compound	symmetry	method	remark	result
HfTaW6S12Se4	Imm2	rVV10	-	unit cell volume (48 atoms) 951.3 Å³
YAlF6	Fm-3m	LDA	-	cell volume V (32 atoms) 485.1 Å³
Na2Se3	Cmc21	PBE+D3	-	unit cell volume (20 atoms) 480.6 Å³
Y2AlSnC	P4/mmm	r²SCAN	-	volume of the conventional unit cell 101.5 Å³; number of atoms in the cell 5
Mg3Cd3SeTe5	P3m1	PBEsol	-	volume of the unit cell (Z = 1) 391.1 Å³; volume per atom 32.59 Å³
In3P2As	I-4m2	GFN1-xTB (tight binding)	-	cell volume 324.5 Å³; number of formula units Z 2
Pt4PbAs4P2	Cc	r²SCAN	-	unit cell volume (Z = 4) 823.7 Å³
V5Pt	C2/m	r²SCAN	-	cell volume 162.2 Å³; number of atoms in the cell 12
Pd7B3	P63mc	r²SCAN	-	volume of the unit cell 246.6 Å³; number of atoms in the cell 20
Sr3ZnGe2	Pnma	r²SCAN	-	unit cell volume (Z = 4) 716.4 Å³
Hf3ZrMo4Si4	Pm	r²SCAN	-	volume of the conventional unit cell (12 atoms) 198.6 Å³
SnGe2SiO8	P-1	PBEsol+D3	-	cell volume V 117.2 Å³; number of atoms in the cell 12; volume per atom 9.765 Å³
Pb2MgH6	I4/mmm	rev-vdW-DF2	doubtful: it relaxed to a cell whose proportions differ from the given one's by over 8%	unit cell volume 226.6 Å³; number of formula units Z 2; volume per atom 12.59 Å³
Nb20Ge14C	P31m	r²SCAN	-	volume of the unit cell 570.5 Å³; number of formula units Z 1; volume per atom 16.30 Å³
Sc2SiTe	R-3m	r2SCAN+rVV10	-	unit cell volume (hexagonal axes) 275.0 Å³; number of atoms in the cell 12
LiCo6P4	P-6m2	MACE-MPA-0 (machine-learned potential)	-	unit cell volume 122.7 Å³; number of formula units Z 1; volume per atom 11.16 Å³